Computed values

When PdAu4Sn (C2/m) is calculated with SevenNet-l3i5 (machine-learned potential), the unit cell volume is 222.0 Å³ and the number of formula units Z is 2.

We ran SCAN on Sb$_2$O$_2$Se (I4/mmm) and found that its unit cell volume (Z = 2) is 168.0 Å³.